r²SCAN+rVV10 predicts that S3V in P21/m, no. 11 has a vibrational entropy (50 K) of 6.0 J/(mol K), a vibrational entropy (100 K) of 24.4 J/(mol K), a vibrational entropy (200 K) of 64.8 J/(mol K), a vibrational entropy (298 K) of 96.4 J/(mol K), a vibrational entropy (600 K) of 160.4 J/(mol K) and a vibrational entropy (1000 K) of 210.4 J/(mol K). DFT-r2SCAN predicts that As2GaLiO7 in C2, no. 5 has a vibrational entropy (50 K) of 13 J/(mol K), a vibrational entropy (100 K) of 50 J/(mol K), a vibrational entropy (200 K) of 131 J/(mol K), a vibrational entropy (298 K) of 201 J/(mol K), a vibrational entropy (600 K) of 359 J/(mol K) and a vibrational entropy (1000 K) of 490 J/(mol K). DFT-r2SCAN gives SrGe3S4 in Pm a vibrational entropy (50 K) of 35.2 J/(mol K), a vibrational entropy (100 K) of 98.4 J/(mol K), a vibrational entropy (200 K) of 202.4 J/(mol K), a vibrational entropy (298 K) of 274.4 J/(mol K), a vibrational entropy (600 K) of 408.8 J/(mol K) and a vibrational entropy (1000 K) of 509.6 J/(mol K). r²SCAN+U gives Ba4Co3NbO12 in P1, no. 1 a vibrational entropy (50 K) of 30 J/(mol K), a vibrational entropy (100 K) of 110 J/(mol K), a vibrational entropy (200 K) of 278 J/(mol K), a vibrational entropy (298 K) of 420 J/(mol K), a vibrational entropy (600 K) of 724 J/(mol K) and a vibrational entropy (1000 K) of 968 J/(mol K). r²SCAN+rVV10 predicts that Ba2MgS5Zr in Cmc21, no. 36 has a vibrational entropy (50 K) of 33.3 J/(mol K), a vibrational entropy (100 K) of 99.0 J/(mol K), a vibrational entropy (200 K) of 211.5 J/(mol K), a vibrational entropy (298 K) of 290.7 J/(mol K), a vibrational entropy (600 K) of 440.1 J/(mol K) and a vibrational entropy (1000 K) of 553.5 J/(mol K). DFT-r2SCAN predicts that O8P2PdSr in C2/c, no. 15 has a vibrational entropy (50 K) of 13 J/(mol K), a vibrational entropy (100 K) of 49 J/(mol K), a vibrational entropy (200 K) of 130 J/(mol K), a vibrational entropy (298 K) of 199 J/(mol K), a vibrational entropy (600 K) of 361 J/(mol K) and a vibrational entropy (1000 K) of 502 J/(mol K). r²SCAN+rVV10 gives CuMnInSe3 in Cm a vibrational entropy (50 K) of 38.4 J/(mol K), a vibrational entropy (100 K) of 94.2 J/(mol K), a vibrational entropy (200 K) of 178.2 J/(mol K), a vibrational entropy (298 K) of 234.0 J/(mol K), a vibrational entropy (600 K) of 336.0 J/(mol K) and a vibrational entropy (1000 K) of 411.6 J/(mol K). DFT-r2SCAN predicts that double perovskite Ca2InO6Sb has a vibrational entropy (50 K) of 10 J/(mol K), a vibrational entropy (100 K) of 45 J/(mol K), a vibrational entropy (200 K) of 128 J/(mol K), a vibrational entropy (298 K) of 199 J/(mol K), a vibrational entropy (600 K) of 351 J/(mol K) and a vibrational entropy (1000 K) of 473 J/(mol K). r²SCAN+U predicts that BiCa2CrO6 in Cmc21, no. 36 has a vibrational entropy (50 K) of 18 J/(mol K), a vibrational entropy (100 K) of 62 J/(mol K), a vibrational entropy (200 K) of 151 J/(mol K), a vibrational entropy (298 K) of 223 J/(mol K), a vibrational entropy (600 K) of 375 J/(mol K) and a vibrational entropy (1000 K) of 497 J/(mol K). DFT-r2SCAN predicts that AlVO4 in I-4 has a vibrational entropy (50 K) of 16.2 J/(mol K), a vibrational entropy (100 K) of 38.4 J/(mol K), a vibrational entropy (200 K) of 82.2 J/(mol K), a vibrational entropy (298 K) of 118.8 J/(mol K), a vibrational entropy (600 K) of 201.6 J/(mol K) and a vibrational entropy (1000 K) of 271.8 J/(mol K). DFT-r2SCAN predicts that Zr4Fe4Si7 in I4/mmm has a vibrational entropy (50 K) of 12 J/(mol K), a vibrational entropy (100 K) of 74 J/(mol K), a vibrational entropy (200 K) of 226 J/(mol K), a vibrational entropy (298 K) of 350 J/(mol K), a vibrational entropy (600 K) of 592 J/(mol K) and a vibrational entropy (1000 K) of 780 J/(mol K). r²SCAN+rVV10 gives rhombohedral bismuth triiodide (BiI3) a vibrational entropy (50 K) of 60.0 J/(mol K), a vibrational entropy (100 K) of 116.0 J/(mol K), a vibrational entropy (200 K) of 181.2 J/(mol K), a vibrational entropy (298 K) of 220.0 J/(mol K), a vibrational entropy (600 K) of 289.6 J/(mol K) and a vibrational entropy (1000 K) of 340.4 J/(mol K). As measured, it has a standard entropy of 224.7 J/(mol K) (298 K). r²SCAN+U gives GdO3Ti in Pnma, no. 62 a vibrational entropy (50 K) of 6.5 J/(mol K), a vibrational entropy (100 K) of 24.5 J/(mol K), a vibrational entropy (200 K) of 65.5 J/(mol K), a vibrational entropy (298 K) of 102.0 J/(mol K), a vibrational entropy (600 K) of 178.5 J/(mol K) and a vibrational entropy (1000 K) of 240.0 J/(mol K). r²SCAN+rVV10 predicts that KTe2Y in R-3m, no. 166 has a vibrational entropy (50 K) of 27.2 J/(mol K), a vibrational entropy (100 K) of 73.2 J/(mol K), a vibrational entropy (200 K) of 134.8 J/(mol K), a vibrational entropy (298 K) of 173.2 J/(mol K), a vibrational entropy (600 K) of 242.0 J/(mol K) and a vibrational entropy (1000 K) of 292.8 J/(mol K). DFT-r2SCAN predicts that BaSiO3 in P212121 has a vibrational entropy (50 K) of 13.5 J/(mol K), a vibrational entropy (100 K) of 38.0 J/(mol K), a vibrational entropy (200 K) of 78.5 J/(mol K), a vibrational entropy (298 K) of 110.5 J/(mol K), a vibrational entropy (600 K) of 181.0 J/(mol K) and a vibrational entropy (1000 K) of 240.0 J/(mol K). In the lab, it shows a standard entropy of 26.2 cal/(mol K) (298 K). DFT-r2SCAN predicts that orthorhombic cesium perrhenate (CsReO4) has a vibrational entropy (50 K) of 49.2 J/(mol K), a vibrational entropy (100 K) of 95.4 J/(mol K), a vibrational entropy (200 K) of 157.2 J/(mol K), a vibrational entropy (298 K) of 200.4 J/(mol K), a vibrational entropy (600 K) of 288.6 J/(mol K) and a vibrational entropy (1000 K) of 360.6 J/(mol K). r²SCAN+rVV10 predicts that Al2BiP in I-42d, no. 122 has a vibrational entropy (50 K) of 16.0 J/(mol K), a vibrational entropy (100 K) of 40.0 J/(mol K), a vibrational entropy (200 K) of 83.2 J/(mol K), a vibrational entropy (298 K) of 116.0 J/(mol K), a vibrational entropy (600 K) of 181.2 J/(mol K) and a vibrational entropy (1000 K) of 230.8 J/(mol K). DFT-r2SCAN gives β-yttrium trialuminide (YAl3) in R-3m, no. 166 a vibrational entropy (50 K) of 4.8 J/(mol K), a vibrational entropy (100 K) of 25.2 J/(mol K), a vibrational entropy (200 K) of 70.8 J/(mol K), a vibrational entropy (298 K) of 105.2 J/(mol K), a vibrational entropy (600 K) of 171.2 J/(mol K) and a vibrational entropy (1000 K) of 221.6 J/(mol K). r²SCAN+rVV10 gives GaMnSr2Te5 in Cmc21, no. 36 a vibrational entropy (50 K) of 78.3 J/(mol K), a vibrational entropy (100 K) of 183.6 J/(mol K), a vibrational entropy (200 K) of 321.3 J/(mol K), a vibrational entropy (298 K) of 406.8 J/(mol K), a vibrational entropy (600 K) of 561.6 J/(mol K) and a vibrational entropy (1000 K) of 675.9 J/(mol K). DFT-r2SCAN gives Al4CdO7 in C2/c, no. 15 a vibrational entropy (50 K) of 11 J/(mol K), a vibrational entropy (100 K) of 42 J/(mol K), a vibrational entropy (200 K) of 118 J/(mol K), a vibrational entropy (298 K) of 187 J/(mol K), a vibrational entropy (600 K) of 352 J/(mol K) and a vibrational entropy (1000 K) of 493 J/(mol K). r²SCAN+U predicts that manganese(II) fluoride (MnF2) in Pa-3, no. 205 has a vibrational entropy (50 K) of 5.7 J/(mol K), a vibrational entropy (100 K) of 21.0 J/(mol K), a vibrational entropy (200 K) of 52.8 J/(mol K), a vibrational entropy (298 K) of 77.7 J/(mol K), a vibrational entropy (600 K) of 126.6 J/(mol K) and a vibrational entropy (1000 K) of 163.8 J/(mol K). Experiment gives MnF2 (P42/mnm) a standard entropy of 22 cal/(mol K) (298 K). DFT-r2SCAN predicts that AsPtY in P63/mmc, no. 194 has a vibrational entropy (50 K) of 17.7 J/(mol K), a vibrational entropy (100 K) of 48.3 J/(mol K), a vibrational entropy (200 K) of 91.8 J/(mol K), a vibrational entropy (298 K) of 120.0 J/(mol K), a vibrational entropy (600 K) of 171.3 J/(mol K) and a vibrational entropy (1000 K) of 209.1 J/(mol K). DFT-r2SCAN predicts that olivine-type Mn2Se4Si has a vibrational entropy (50 K) of 30.8 J/(mol K), a vibrational entropy (100 K) of 91.7 J/(mol K), a vibrational entropy (200 K) of 184.8 J/(mol K), a vibrational entropy (298 K) of 247.8 J/(mol K), a vibrational entropy (600 K) of 364.7 J/(mol K) and a vibrational entropy (1000 K) of 452.9 J/(mol K). r²SCAN+U+rVV10 predicts that MoO2Sn in P2/c, no. 13 has a vibrational entropy (50 K) of 12.0 J/(mol K), a vibrational entropy (100 K) of 33.2 J/(mol K), a vibrational entropy (200 K) of 70.8 J/(mol K), a vibrational entropy (298 K) of 101.2 J/(mol K), a vibrational entropy (600 K) of 163.6 J/(mol K) and a vibrational entropy (1000 K) of 213.2 J/(mol K). r²SCAN+rVV10 predicts that C12H24CaCl2N6O7 in C2, no. 5 has a vibrational entropy (50 K) of 88 J/(mol K), a vibrational entropy (100 K) of 218 J/(mol K), a vibrational entropy (200 K) of 442 J/(mol K), a vibrational entropy (298 K) of 624 J/(mol K), a vibrational entropy (600 K) of 1092 J/(mol K) and a vibrational entropy (1000 K) of 1555 J/(mol K). DFT-r2SCAN gives LaN5Si3 in P212121, no. 19 a vibrational entropy (50 K) of 6.3 J/(mol K), a vibrational entropy (100 K) of 26.1 J/(mol K), a vibrational entropy (200 K) of 72.9 J/(mol K), a vibrational entropy (298 K) of 118.8 J/(mol K), a vibrational entropy (600 K) of 234.9 J/(mol K) and a vibrational entropy (1000 K) of 338.4 J/(mol K). DFT-r2SCAN predicts that Be2Ru in P63/mmc, no. 194 has a vibrational entropy (50 K) of 1.8 J/(mol K), a vibrational entropy (100 K) of 9.9 J/(mol K), a vibrational entropy (200 K) of 30.0 J/(mol K), a vibrational entropy (298 K) of 48.9 J/(mol K), a vibrational entropy (600 K) of 92.4 J/(mol K) and a vibrational entropy (1000 K) of 128.4 J/(mol K). DFT-r2SCAN predicts that Cu2HfS4Zn in I-42m, no. 121 has a vibrational entropy (50 K) of 39.2 J/(mol K), a vibrational entropy (100 K) of 99.2 J/(mol K), a vibrational entropy (200 K) of 196.0 J/(mol K), a vibrational entropy (298 K) of 264.8 J/(mol K), a vibrational entropy (600 K) of 397.6 J/(mol K) and a vibrational entropy (1000 K) of 498.4 J/(mol K). r²SCAN+rVV10 gives cubic Ca3Cl3P a vibrational entropy (50 K) of 23.1 J/(mol K), a vibrational entropy (100 K) of 75.6 J/(mol K), a vibrational entropy (200 K) of 166.6 J/(mol K), a vibrational entropy (298 K) of 229.6 J/(mol K), a vibrational entropy (600 K) of 347.9 J/(mol K) and a vibrational entropy (1000 K) of 436.1 J/(mol K). r²SCAN+rVV10 gives Ca3AlSb3 in Pnma a vibrational entropy (50 K) of 32.9 J/(mol K), a vibrational entropy (100 K) of 96.6 J/(mol K), a vibrational entropy (200 K) of 194.6 J/(mol K), a vibrational entropy (298 K) of 259.7 J/(mol K), a vibrational entropy (600 K) of 378.7 J/(mol K) and a vibrational entropy (1000 K) of 466.9 J/(mol K). DFT-r2SCAN predicts that chromium gallium carbide (Cr2GaC) in P63/mmc, no. 194 has a vibrational entropy (50 K) of 4.8 J/(mol K), a vibrational entropy (100 K) of 22.0 J/(mol K), a vibrational entropy (200 K) of 58.8 J/(mol K), a vibrational entropy (298 K) of 88.4 J/(mol K), a vibrational entropy (600 K) of 149.6 J/(mol K) and a vibrational entropy (1000 K) of 198.4 J/(mol K). DFT-r2SCAN gives strontium oxide (SrO) in P63/mmc, no. 194 a vibrational entropy (50 K) of 3.4 J/(mol K), a vibrational entropy (100 K) of 14.6 J/(mol K), a vibrational entropy (200 K) of 37.2 J/(mol K), a vibrational entropy (298 K) of 54.0 J/(mol K), a vibrational entropy (600 K) of 87.0 J/(mol K) and a vibrational entropy (1000 K) of 112.0 J/(mol K). Measurements on SrO (Fm-3m) find a standard entropy of 54.4 J/(mol K) (298 K).